{"compound": "ordered Hf0.5Zr0.5S3", "space_group": "Pm", "system": "electron carriers", "method": "r2SCAN with spin–orbit coupling", "Seebeck coefficient S at room temperature and doping concentration 1e+18 cm⁻³ [μV K⁻¹]": -534, "Seebeck coefficient S at room temperature and doping concentration 1e+19 cm⁻³ [μV K⁻¹]": -336, "Seebeck coefficient S at room temperature and doping concentration 1e+20 cm⁻³ [μV K⁻¹]": -147, "Seebeck coefficient S at room temperature and doping concentration 1e+21 cm⁻³ [μV K⁻¹]": -40}
{"compound": "AgAuIn2O4", "space_group": "P-6m2", "system": "electron carriers", "method": "HSE06 with spin–orbit coupling", "Seebeck coefficient S at room temperature and doping concentration 1e+18 cm⁻³ [μV K⁻¹]": -370, "Seebeck coefficient S at room temperature and doping concentration 1e+19 cm⁻³ [μV K⁻¹]": -183, "Seebeck coefficient S at room temperature and doping concentration 1e+20 cm⁻³ [μV K⁻¹]": -54}
{"compound": "ZrSnTe", "space_group": "P4/nmm", "system": "hole carriers", "method": "HSE06 with spin–orbit coupling", "Seebeck coefficient S at room temperature and doping concentration 1e+20 cm⁻³ [μV K⁻¹]": 30, "Seebeck coefficient S at room temperature and doping concentration 1e+21 cm⁻³ [μV K⁻¹]": 38}
{"compound": "La3BO3N2", "space_group": "Pnma", "system": "electron carriers", "method": "HSE06 with spin–orbit coupling", "Seebeck coefficient S at room temperature and doping concentration 1e+18 cm⁻³ [μV K⁻¹]": -429, "Seebeck coefficient S at room temperature and doping concentration 1e+19 cm⁻³ [μV K⁻¹]": -236, "Seebeck coefficient S at room temperature and doping concentration 1e+20 cm⁻³ [μV K⁻¹]": -83}
{"compound": "Y2ZnO4", "space_group": "C2/m", "system": "hole carriers", "method": "HSE06 with spin–orbit coupling", "Seebeck coefficient S at room temperature and doping concentration 1e+18 cm⁻³ [μV K⁻¹]": 593, "Seebeck coefficient S at room temperature and doping concentration 1e+19 cm⁻³ [μV K⁻¹]": 395, "Seebeck coefficient S at room temperature and doping concentration 1e+20 cm⁻³ [μV K⁻¹]": 204, "Seebeck coefficient S at room temperature and doping concentration 1e+21 cm⁻³ [μV K⁻¹]": 60}
{"compound": "ordered MgSe0.5S0.5", "space_group": "P-4m2", "system": "electron carriers", "method": "HSE06 with spin–orbit coupling", "Seebeck coefficient S at room temperature and doping concentration 1e+18 cm⁻³ [μV K⁻¹]": -319, "Seebeck coefficient S at room temperature and doping concentration 1e+19 cm⁻³ [μV K⁻¹]": -140, "Seebeck coefficient S at room temperature and doping concentration 1e+20 cm⁻³ [μV K⁻¹]": -38}
{"compound": "Ag2CdGeS4", "space_group": "Pmn21", "system": "electrons", "method": "r2SCAN with spin–orbit coupling", "Seebeck coefficient S at room temperature and doping concentration 1e+18 cm⁻³ [μV K⁻¹]": -270, "Seebeck coefficient S at room temperature and doping concentration 1e+19 cm⁻³ [μV K⁻¹]": -105, "Seebeck coefficient S at room temperature and doping concentration 1e+20 cm⁻³ [μV K⁻¹]": -29}
{"compound": "β-Li2SO4", "space_group": "P2_1/c", "system": "electron carriers", "method": "HSE06 with spin–orbit coupling", "Seebeck coefficient S at room temperature and doping concentration 1e+18 cm⁻³ [μV K⁻¹]": -434, "Seebeck coefficient S at room temperature and doping concentration 1e+19 cm⁻³ [μV K⁻¹]": -241, "Seebeck coefficient S at room temperature and doping concentration 1e+20 cm⁻³ [μV K⁻¹]": -84}
{"compound": "Pd2Sb", "space_group": "Cmc2_1", "system": "hole carriers", "method": "HSE06 with spin–orbit coupling", "Seebeck coefficient S at room temperature and doping concentration 1e+18 cm⁻³ [μV K⁻¹]": -4, "Seebeck coefficient S at room temperature and doping concentration 1e+19 cm⁻³ [μV K⁻¹]": -4, "Seebeck coefficient S at room temperature and doping concentration 1e+20 cm⁻³ [μV K⁻¹]": -4, "Seebeck coefficient S at room temperature and doping concentration 1e+21 cm⁻³ [μV K⁻¹]": -1}
{"compound": "LiReO2F4", "space_group": "P-42_1m", "system": "hole carriers", "method": "r2SCAN with spin–orbit coupling", "remark": "The holes are so heavy that they may hop rather than move in bands, which the calculation assumes", "Seebeck coefficient S at room temperature and doping concentration 1e+18 cm⁻³ [μV K⁻¹]": 862, "Seebeck coefficient S at room temperature and doping concentration 1e+19 cm⁻³ [μV K⁻¹]": 663, "Seebeck coefficient S at room temperature and doping concentration 1e+20 cm⁻³ [μV K⁻¹]": 465, "Seebeck coefficient S at room temperature and doping concentration 1e+21 cm⁻³ [μV K⁻¹]": 264}
{"compound": "Ca4Cu3Zn2P5", "space_group": "P6_3/mmc", "system": "hole carriers", "method": "r2SCAN with spin–orbit coupling", "remark": "The undoped crystal's own electrons and holes change the coefficient by 10 μV/K or more up to 10¹⁹ per cm³ at 300 K, up to 10¹⁹ at 600 K and up to 10²⁰ at 900 K, and the second set's often at heavier doping and lower temperature too. Those values hang on the gap, and on giving electrons and holes the same relaxation time. r2SCAN usually makes a gap too narrow. HSE06 gives these bands a gap of 0.59 eV", "Seebeck coefficient S at room temperature and doping concentration 1e+18 cm⁻³ [μV K⁻¹]": 128, "Seebeck coefficient S at room temperature and doping concentration 1e+19 cm⁻³ [μV K⁻¹]": 185, "Seebeck coefficient S at room temperature and doping concentration 1e+20 cm⁻³ [μV K⁻¹]": 57}
{"compound": "Ag3AsO4", "space_group": "R3c", "system": "hole carriers", "method": "HSE06 with spin–orbit coupling", "Seebeck coefficient S at room temperature and doping concentration 1e+18 cm⁻³ [μV K⁻¹]": 693, "Seebeck coefficient S at room temperature and doping concentration 1e+19 cm⁻³ [μV K⁻¹]": 495, "Seebeck coefficient S at room temperature and doping concentration 1e+20 cm⁻³ [μV K⁻¹]": 299, "Seebeck coefficient S at room temperature and doping concentration 1e+21 cm⁻³ [μV K⁻¹]": 119}
{"compound": "Ba2PCl", "space_group": "R-3m", "system": "hole carriers", "method": "r2SCAN with spin–orbit coupling", "remark": "The undoped crystal's own electrons and holes change the coefficient by 10 μV/K or more up to 10¹⁸ per cm³ at 900 K, and the second set's often at heavier doping and lower temperature too. Those values hang on the gap, and on giving electrons and holes the same relaxation time. r2SCAN usually makes a gap too narrow. HSE06 gives these bands a gap of 1.81 eV", "Seebeck coefficient S at room temperature and doping concentration 1e+18 cm⁻³ [μV K⁻¹]": 740, "Seebeck coefficient S at room temperature and doping concentration 1e+19 cm⁻³ [μV K⁻¹]": 542, "Seebeck coefficient S at room temperature and doping concentration 1e+20 cm⁻³ [μV K⁻¹]": 345, "Seebeck coefficient S at room temperature and doping concentration 1e+21 cm⁻³ [μV K⁻¹]": 157}
{"compound": "B2 HfRu", "system": "electron carriers", "method": "r2SCAN with spin–orbit coupling", "remark": "The undoped crystal's own electrons and holes change the coefficient by 10 μV/K or more up to 10²¹ per cm³ at 300 K, up to 10²¹ at 600 K and up to 10²¹ at 900 K, and the second set's often at heavier doping and lower temperature too. Those values, of which some even have their sign reversed, hang on the overlap, and on giving electrons and holes the same relaxation time", "Seebeck coefficient S at room temperature and doping concentration 1e+18 cm⁻³ [μV K⁻¹]": 5, "Seebeck coefficient S at room temperature and doping concentration 1e+19 cm⁻³ [μV K⁻¹]": 5, "Seebeck coefficient S at room temperature and doping concentration 1e+20 cm⁻³ [μV K⁻¹]": 5, "Seebeck coefficient S at room temperature and doping concentration 1e+21 cm⁻³ [μV K⁻¹]": 3}
{"compound": "akermanite Ca2MgSi2O7", "system": "electron carriers", "method": "r2SCAN with spin–orbit coupling", "Seebeck coefficient S at room temperature and doping concentration 1e+18 cm⁻³ [μV K⁻¹]": -404, "Seebeck coefficient S at room temperature and doping concentration 1e+19 cm⁻³ [μV K⁻¹]": -213, "Seebeck coefficient S at room temperature and doping concentration 1e+20 cm⁻³ [μV K⁻¹]": -69}
{"compound": "PbBrCl", "space_group": "Pnma", "system": "electrons", "method": "r2SCAN with spin–orbit coupling", "Seebeck coefficient S at room temperature and doping concentration 1e+18 cm⁻³ [μV K⁻¹]": -650, "Seebeck coefficient S at room temperature and doping concentration 1e+19 cm⁻³ [μV K⁻¹]": -452, "Seebeck coefficient S at room temperature and doping concentration 1e+20 cm⁻³ [μV K⁻¹]": -259, "Seebeck coefficient S at room temperature and doping concentration 1e+21 cm⁻³ [μV K⁻¹]": -101}
{"compound": "RbLuS2", "space_group": "R-3m", "system": "electron carriers", "method": "HSE06 with spin–orbit coupling", "Seebeck coefficient S at room temperature and doping concentration 1e+18 cm⁻³ [μV K⁻¹]": -520, "Seebeck coefficient S at room temperature and doping concentration 1e+19 cm⁻³ [μV K⁻¹]": -324, "Seebeck coefficient S at room temperature and doping concentration 1e+20 cm⁻³ [μV K⁻¹]": -144, "Seebeck coefficient S at room temperature and doping concentration 1e+21 cm⁻³ [μV K⁻¹]": -38}
{"compound": "YMgIn", "space_group": "P-62m", "system": "hole carriers", "method": "r2SCAN with spin–orbit coupling", "remark": "The undoped crystal's own electrons and holes change the coefficient by 10 μV/K or more up to 10²⁰ per cm³ at 300 K, up to 10²¹ at 600 K and up to 10²¹ at 900 K, and the second set's often at heavier doping and lower temperature too. Those values, of which some even have their sign reversed, hang on the overlap, and on giving electrons and holes the same relaxation time. r2SCAN can close a real gap. HSE06 gives these bands no gap", "Seebeck coefficient S at room temperature and doping concentration 1e+18 cm⁻³ [μV K⁻¹]": -14, "Seebeck coefficient S at room temperature and doping concentration 1e+19 cm⁻³ [μV K⁻¹]": -14, "Seebeck coefficient S at room temperature and doping concentration 1e+20 cm⁻³ [μV K⁻¹]": -13, "Seebeck coefficient S at room temperature and doping concentration 1e+21 cm⁻³ [μV K⁻¹]": 27}
{"compound": "ZrP2O7", "space_group": "Pnnm", "system": "electron carriers", "method": "HSE06 with spin–orbit coupling", "Seebeck coefficient S at room temperature and doping concentration 1e+18 cm⁻³ [μV K⁻¹]": -480, "Seebeck coefficient S at room temperature and doping concentration 1e+19 cm⁻³ [μV K⁻¹]": -284, "Seebeck coefficient S at room temperature and doping concentration 1e+20 cm⁻³ [μV K⁻¹]": -114, "Seebeck coefficient S at room temperature and doping concentration 1e+21 cm⁻³ [μV K⁻¹]": -59}
{"compound": "Ca6ZrS8", "space_group": "Fm-3m", "system": "electrons", "method": "HSE06 with spin–orbit coupling", "Seebeck coefficient S at room temperature and doping concentration 1e+18 cm⁻³ [μV K⁻¹]": -556, "Seebeck coefficient S at room temperature and doping concentration 1e+19 cm⁻³ [μV K⁻¹]": -360, "Seebeck coefficient S at room temperature and doping concentration 1e+20 cm⁻³ [μV K⁻¹]": -178, "Seebeck coefficient S at room temperature and doping concentration 1e+21 cm⁻³ [μV K⁻¹]": -55}
{"compound": "Y2O2(CN2)", "space_group": "P6_3/mmc", "system": "hole carriers", "method": "r2SCAN with spin–orbit coupling", "Seebeck coefficient S at room temperature and doping concentration 1e+18 cm⁻³ [μV K⁻¹]": 732, "Seebeck coefficient S at room temperature and doping concentration 1e+19 cm⁻³ [μV K⁻¹]": 534, "Seebeck coefficient S at room temperature and doping concentration 1e+20 cm⁻³ [μV K⁻¹]": 336, "Seebeck coefficient S at room temperature and doping concentration 1e+21 cm⁻³ [μV K⁻¹]": 144}
{"compound": "RhSbAs", "space_group": "P2_1/c", "system": "electron carriers", "method": "HSE06 with spin–orbit coupling", "Seebeck coefficient S at room temperature and doping concentration 1e+18 cm⁻³ [μV K⁻¹]": -486, "Seebeck coefficient S at room temperature and doping concentration 1e+19 cm⁻³ [μV K⁻¹]": -292, "Seebeck coefficient S at room temperature and doping concentration 1e+20 cm⁻³ [μV K⁻¹]": -125, "Seebeck coefficient S at room temperature and doping concentration 1e+21 cm⁻³ [μV K⁻¹]": -70}